{"formula": "C16H19NO3", "sg": "P-1", "xc": "r²SCAN+rVV10", "mean C Bader volume [Å3]": 9.4, "mean H Bader volume [Å3]": 6.3, "mean O Bader volume [Å3]": 15.0, "mean N Bader volume [Å3]": 8.6}
{"formula": "FeP2O7", "sg": "C2/m", "xc": "r²SCAN+U", "atomic volume [Å^3/atom]": 12.6}
{"formula": "BaCaCo2F8", "sg": "P-1", "xc": "r²SCAN+U", "C44 [GPa]": 32.6, "C55 [GPa]": 35.2, "C66 [GPa]": 21.8, "C14 [GPa]": -3.0, "C15 [GPa]": 1.9, "C16 [GPa]": -5.2}
{"formula": "Ca2YRuO6", "sg": "P2_1/c", "xc": "r²SCAN and HSE06", "high-frequency relative permittivity": 4.81, "lattice contribution to the static dielectric constant": 17.6, "optical index n": 2.19, "birefringence Δn": 0.047, "below-gap reflectance": 0.140, "electronic contribution to the polarizability [Å³ per formula unit]": 17.0}
{"formula": "Mg2Cu2Al", "sg": "Immm", "xc": "r2SCAN", "atomic volume [Å^3/atom]": 16.2}
{"formula": "BaSrZnN2", "sg": "I4mm", "xc": "PBEsol", "remark": "doubtful: two programs disagree under PBEsol", "CBM effective mass [m₀]": 1.05}
{"formula": "Cs2Rb3UO6", "sg": "C2/m", "xc": "r2SCAN", "net μ_spin (SOC) [μB per formula unit]": 0.62}
{"formula": "Ba2Sn(OH)8", "sg": "P2_1/c", "xc": "r²SCAN+SOC", "valence-band spin splitting [meV]": 0.00, "valence-band spin-splitting coefficient α [eV Å]": 0.00, "conduction band spin-splitting energy [meV]": 0.00, "spin-splitting strength α in the conduction band [eV Å]": 0.00}
{"formula": "P42/mnm CoGa3(001) on P4/nmm BiOCl(001)", "xc": "r²SCAN+rVV10", "shortest nearest-neighbor distance across the interface [Å]": 2.79}
{"formula": "NaAs", "sg": "P2_1/c", "xc": "r2SCAN", "heat of formation [eV/atom]": -0.52, "experiment": "NaAs (P212121): formation enthalpy -96.2 kJ/mol (single crystal, 298.15 K)"}
{"formula": "RbSrSb", "sg": "Pnma", "xc": "r²SCAN+rVV10", "CBM effective mass [m₀]": 0.23}
{"formula": "InTeS", "sg": "P2_1/c", "case": "(10-2) surface plane", "xc": "r²SCAN+rVV10", "surface formation energy [J/m²]": 0.31}
{"formula": "Ba2ZnSn3", "sg": "Fmmm", "xc": "r2SCAN", "real part of the dielectric function at 633 nm": 5.3, "dielectric loss factor ε″ at 633 nm wavelength": 19}
{"formula": "Cu2AlInSeSTe2", "sg": "P1", "xc": "PBE0", "atomic volume [Å^3/atom]": 25.4}
{"formula": "VRe", "sg": "Pm-3m", "xc": "BEEF-vdW", "atomic volume [Å^3/atom]": 14.0}
{"formula": "Zn2SiO4-V", "case": "Au incorporated on the Si sublattice, 1 out of 4", "xc": "r2SCAN", "unit-cell parameter a [Å]": 5.745, "unit-cell parameter b [Å]": 11.97, "c-axis lattice parameter [Å]": 8.391, "average bond length at the dopant site (4 nearest neighbors) [Å]": 2.048, "volumetric strain based on volume per atom [%]": 4.282}